Simulation summary

compound  space group  system  theory  remark  result
MoNb  Fd-3m  -  PET-OMAD-S (machine-learned potential)  -  lowest zone-center optical phonon frequency (negative if imaginary) 193.4 cm^-1; orientation-averaged linear thermal expansion coefficient αL(300 K) 5.980 ×10⁻⁶ K⁻¹; mode-averaged Grüneisen parameter at T = 300 K 1.523; heat capacity at constant pressure (300 K) 47.16 J/(mol K); entropy at 298.15 K 60.76 J/(mol K)
Mg8NiGa2  C2/m  -  DFT (r2SCAN)  -  E_hull 58 meV/atom; cohesion energy 2.27 eV atom⁻¹; density of states at the Fermi energy 0.32 per eV per atom; γ_band 8.4 mJ/(mol K²); ρ 3.07 g/cm³
CaLaPdZn  F-43m, #216  -  DFT (r2SCAN)  -  E_hull 59 meV/atom; cohesion energy 3.40 eV atom⁻¹; density of states at the Fermi energy 0.70 per eV per atom; γ_band 6.60 mJ/(mol K²); ρ 6.03 g/cm³
Sc2MgPt4In  P4/mmm, #123  -  DFT (r2SCAN)  -  E_hull 13 meV/atom; cohesion energy 5.43 eV atom⁻¹; density of states at the Fermi energy 0.48 per eV per atom; γ_band 9.12 mJ/(mol K²); ρ 12.25 g/cm³; formation energy E_f calculated with spin–orbit coupling (SOC) -1.033 eV atom⁻¹
amorphous Co52Fe36B12  -  -  DFT (r2SCAN)  a learned potential made the glass  phonon entropy at 300 K 3.26 k_B per atom; zero-point vibrational energy (ZPVE) 43.2 meV/atom
Sc3Pt2Ga  P4/mmm  -  DFT (r2SCAN)  -  E_hull 35 meV/atom; cohesion energy 5.48 eV atom⁻¹; density of states at the Fermi energy 0.46 per eV per atom; γ_band 6.42 mJ/(mol K²); ρ 9.15 g/cm³; formation energy E_f calculated with spin–orbit coupling (SOC) -1.080 eV atom⁻¹
glassy Zn0.64Sn0.31In0.05O1.33  -  -  r2SCAN+rVV10  a learned potential made the glass  phonon entropy at 300 K 2.66 k_B per atom; zero-point vibrational energy (ZPVE) 61.6 meV/atom
LaCuGaGe2  I-4m2, #119  -  DFT (r2SCAN)  -  E_hull 99 meV/atom; cohesion energy 4.16 eV atom⁻¹; density of states at the Fermi energy 0.42 per eV per atom; γ_band 4.95 mJ/(mol K²); ρ 7.12 g/cm³
Ir2Co5(001) slab  C2/m, #12  5.6 Å thick film  PBEsol+DMFT  -  electronic specific heat coefficient Cel/T 89.95 mJ/(mol K²)
NiAu  P4/nmm, #129  -  PBEsol+DMFT  -  electronic specific heat coefficient Cel/T 16.212 mJ/(mol K²)
V2Mo5Cr  Pbam, #55  -  DFT (r2SCAN)  -  E_hull 71 meV/atom; cohesion energy 5.15 eV atom⁻¹; density of states at the Fermi energy 0.44 per eV per atom; γ_band 8.32 mJ/(mol K²); ρ 9.01 g/cm³
YMg2Al6  P6/mmm, #191  -  DFT (r2SCAN)  -  E_hull 85 meV/atom; cohesion energy 3.36 eV atom⁻¹; density of states at the Fermi energy 0.37 per eV per atom; γ_band 7.74 mJ/(mol K²); ρ 2.85 g/cm³
Hf3Al2N  P4132, #213  -  DFT (r2SCAN)  -  E_hull 59 meV/atom; cohesion energy 6.09 eV atom⁻¹; density of states at the Fermi energy 0.57 per eV per atom; γ_band 8.10 mJ/(mol K²); ρ 10.35 g/cm³; formation energy E_f calculated with spin–orbit coupling (SOC) -0.910 eV atom⁻¹
Ni6ZnB3  Cmc21, #36  -  DFT (r2SCAN)  -  E_hull 83 meV/atom; cohesion energy 5.00 eV atom⁻¹; density of states at the Fermi energy 0.37 per eV per atom; γ_band 8.6 mJ/(mol K²); ρ 7.84 g/cm³
Mg5(BO3)3F  Pnma, #62  -  DFT (r2SCAN)  -  S_vib(50 K) 4 J/(mol K); S_vib(100 K) 31 J/(mol K); S_vib(200 K) 130 J/(mol K); S_vib(298 K) 229 J/(mol K); S_vib(600 K) 466 J/(mol K); S_vib(1000 K) 673 J/(mol K)
Sr3Ru2O7  Ccce, #68  -  DFT (r2SCAN)  -  heat capacity Cv at 50 K 48 J/(mol K); heat capacity Cv at 100 K 120 J/(mol K); heat capacity Cv at 200 K 208 J/(mol K); heat capacity Cv at 298 K 247 J/(mol K); heat capacity Cv at 600 K 284 J/(mol K); heat capacity Cv at 1000 K 294 J/(mol K)
VPt2Ni  F222  -  PBEsol+DMFT  -  electronic specific heat coefficient Cel/T 13.504 mJ/(mol K²)
Sc12MoC7  R-3, #148  -  DFT (r2SCAN)  -  E_hull 38 meV/atom; cohesion energy 5.90 eV atom⁻¹; density of states at the Fermi energy 0.54 per eV per atom; γ_band 25.2 mJ/(mol K²); ρ 3.68 g/cm³
Sr2Pt2Ag  C2/c, #15  -  DFT (r2SCAN)  -  E_hull 21 meV/atom; cohesion energy 4.29 eV atom⁻¹; density of states at the Fermi energy 0.31 per eV per atom; γ_band 3.65 mJ/(mol K²); ρ 9.31 g/cm³; formation energy E_f calculated with spin–orbit coupling (SOC) -0.688 eV atom⁻¹
YbAuIn  P-62m  -  DFT (r2SCAN)  -  S_vib(50 K) 28.8 J/(mol K); S_vib(100 K) 68.1 J/(mol K); S_vib(200 K) 116.1 J/(mol K); S_vib(298 K) 145.2 J/(mol K); S_vib(600 K) 197.1 J/(mol K); S_vib(1000 K) 235.2 J/(mol K)
η-carbide Mo3Mn3C  -  -  r2SCAN, quasi-harmonic to first order, at constant pressure, with the electrons' part, if any  -  r2SCAN isobaric heat capacity at 300 K 156.8 J/(mol K)
Cd2Ge2As3N  C2, #5  -  r2SCAN, harmonic, at constant volume  -  constant-volume heat capacity at 298 K (r2SCAN, harmonic approximation) 180.0 J/(mol K)
Zr2MnZn  P4/mmm, #123  at a pressure of 7.5 GPa  PBEsol+DMFT  -  electronic specific heat coefficient Cel/T 9.956 mJ/(mol K²)
CoPt2Sn  P4/mmm, #123  using the RhPt2Sn cell parameters  PBEsol+DMFT  -  electronic specific heat coefficient Cel/T 56.48 mJ/(mol K²)